Simulation summary

Q: What does PBEsol give for trigonal Pr2O2S (praseodymium oxysulphide) [P-3m1, No. 164]?
A: The volume of the unit cell (Z = 1) is 87.25 Å³.

Task: estimate the r2SCANh result for triclinic Sc6Bi17LaO36 [P1, No. 1].
Answer: volume of the unit cell (60 atoms) 963.0 Å³ and volume per atom 16.05 Å³

Q: What does vdW-DF-cx give for rhombohedral AuSrI [R-3m, No. 166]?
A: The volume of the unit cell (hexagonal axes) is 628.0 Å³, the number of atoms in the cell is 18 and the volume per atom is 34.89 Å³.

Task: estimate the r2SCAN result for rhombohedral Al2GaB2P5 [R3m, No. 160].
Answer: volume of the unit cell (hexagonal axes, 30 atoms) 504.9 Å³

Task: estimate the PBEsol result for orthorhombic NbTaNa2O6 [Pmm2, No. 25].
Answer: volume of the unit cell 123.3 Å³ and number of formula units Z 1

Task: estimate the PBEsol result for tetragonal AgErTe2 [P-421m, No. 113].
Answer: volume of the unit cell (8 atoms) 226.1 Å³ and volume per atom 28.27 Å³

Q: What does r2SCAN give for rhombohedral PtNi2Ca [R-3m, No. 166]?
A: The volume of the unit cell (hexagonal axes, 36 atoms) is 562.7 Å³.

Q: What does r2SCAN give for α-lithium gallium oxide?
A: The volume of the unit cell (hexagonal axes) is 105.5 Å³, the number of atoms in the cell is 12 and the volume per atom is 8.790 Å³.

Task: estimate the r2SCAN+D3(BJ) result for SnSeTe [P63mc].
Answer: volume of the unit cell 166.3 Å³, number of atoms in the cell 6 and volume per atom 27.72 Å³

Task: estimate the CHGNet 0.3.0 (machine-learned potential) result for B2 nickel titanium [Pm-3m, No. 221].
Answer: volume of the unit cell 27.13 Å³ and number of formula units Z 1

Task: estimate the LDA result for hexagonal Bi2Pd3 [P-6m2, No. 187].
Answer: volume of the unit cell 99.20 Å³, number of formula units Z 1 and volume per atom 19.84 Å³

Task: estimate the vdW-DF3-opt1 result for orthorhombic ZnBeS2 [Pmc21, No. 26].
Answer: volume of the unit cell 132.7 Å³ and number of atoms in the cell 8

Task: estimate the PBEsol result for tetragonal AuRu9Fe2 [P4/mmm, No. 123].
Answer: volume of the unit cell 157.7 Å³ and number of atoms in the cell 12

Task: estimate the PBEsol result for TiSiC2 [P-4m2].
Answer: volume of the unit cell (Z = 2) 92.63 Å³ and volume per atom 11.58 Å³

Task: estimate the HSE06+D3(BJ) result for orthorhombic ZrIBr2 [Ama2, No. 40].
Answer: volume of the unit cell 505.4 Å³ and number of formula units Z 4

Q: What does r2SCAN+D4 give for Tm2CdS4 [Fd-3m]?
A: The volume of the unit cell (Z = 8) is 1359 Å³ and the volume per atom is 24.26 Å³.

Task: estimate the MACE-MPA-0 (machine-learned potential) result for tetragonal Sn2HfBa3O9 [P4/mmm, No. 123].
Answer: volume of the unit cell (15 atoms) 220.7 Å³

Q: What does r2SCAN give for monoclinic Nb2Sn2O7 [C2/m, No. 12]?
A: The volume of the unit cell is 314.4 Å³, the number of formula units Z is 2 and the volume per atom is 14.29 Å³.

Task: estimate the r2SCAN+rVV10 result for SrMnSbF [P4/nmm].
Answer: volume of the unit cell (Z = 2) 173.6 Å³

Q: What does PBEsol give for cubic Li7Nb [Fm-3m, No. 225]?
A: The volume of the unit cell (32 atoms) is 576.9 Å³.

Task: estimate the PET-OMat-S (machine-learned potential) result for monoclinic Sn2WTa3Hf2 [Pm, No. 6].
Answer: volume of the unit cell (8 atoms) 159.9 Å³

Q: What does PBEsol give for monoclinic NaCuO2 (sodium cuprate(III)) [C2/m, No. 12]?
A: The volume of the unit cell is 92.40 Å³, the number of atoms in the cell is 8 and the volume per atom is 11.55 Å³.

Task: estimate the PBE result for MgPb3 [P-6m2].
Answer: volume of the unit cell (4 atoms) 118.9 Å³ and volume per atom 29.72 Å³

Q: What does Buckingham (force field) give for titania(B) [C2/m, No. 12]?
A: The volume of the unit cell is 286.5 Å³ and the number of formula units Z is 8.